1. Zn2PtRh in No. 225, reaction: release_Zn: the RPA on a reaction (on r2SCAN's orbitals) energy required to release solid zinc in the random-phase approximation 1.01 eV per Zn atom